Calculated properties

We ran r²SCAN on ZnTiSc2O [#123] and found that its net magnetization is 0.00 Bohr magnetons per atom. When SnNa8Si6O18 [#166] is calculated with r²SCAN, the shear modulus is 58.5 GPa, the Young's modulus is 150 GPa, the Poisson ratio is 0.28, the density is 3.18 g/cm^3, the bulk modulus B is 113 GPa and the A_U is 0.10. When AgCuZnGeTe4 [I-4] is calculated with r²SCAN+rVV10, the main component V_zz of the EFG tensor at Zn is 1.33 ×10²¹ V/m², the η_Q(Zn) is 0.00, the abs(C_Q) for Zn is 3.93 MHz, the highest Zn NQR frequency is 1.18 MHz, the main component V_zz of the EFG tensor at Ge is 0.77 ×10²¹ V/m² and the η_Q(Ge) is 0.00. When tetragonal Ni3P(100) on cubic RbCaF3(100) is calculated with r²SCAN+rVV10, the shortest nearest-neighbour distance across the interface is 1.98 Å and the interface dipole potential step ΔV is 2.04 eV. We ran MACE-MPA-0 (machine-learned potential) on SnPdBaSi2 [#107] (+1.5% [001]/[110] shear strain) and found that its lowest ω_opt(Γ) (< 0 if imaginary) is 80.62 1/cm. When Rb2Sn2SbP [P3m1] is calculated with r²SCAN+rVV10 shifted to the HSE06 gap, the theoretical absorption onset relative to the band gap is 0.12 eV, the direct-transition absorption onset at α = 10 × 10⁴ cm⁻¹ is 2.05 eV, the α at 589 nm (direct transitions only) is 12 per μm and the ideal PCE at 0.5 μm absorber thickness (direct transitions only) is 17.3 %. When tetragonal HgCu2I4 (uniaxially strained by +3% along [001]) is calculated with GFN1-xTB (tight binding), the lowest ω_opt(Γ) (< 0 if imaginary) is 54.04 1/cm. When Ba3La2Sb4 [P21/m] is calculated with r²SCAN, the formation energy per atom is -1.40 eV per atom. When a Vac_O^0 center in C9H17NO6 [#4] (2a site (0.04, 0.38, 0.4), O-rich conditions) is calculated with r²SCAN+rVV10, the unrelaxed defect formation energy is 5.49 eV and the total moment difference (final − initial) is 0.0 μ_B. We ran r²SCAN+D3(BJ) on MoWSnS6 [#8] (uniaxially strained by +2% along [010], zero transverse strain) and found that its lowest ω_opt(Γ) (< 0 if imaginary) is 43.48 1/cm. When Al3NiRh2(110) [#123] (8.4 Å thick layer) is calculated with r²SCAN+SOC (remark: doubtful: it includes the strain energy of another functional's geometry), the E_surf is 1.85 J m⁻². When FeNiCu [Imm2] is calculated with r²SCAN, the average Bader volume of Fe is 10.8 Å³, the average Bader volume of Ni is 11.7 Å³ and the average Bader volume of Cu is 11.4 Å³.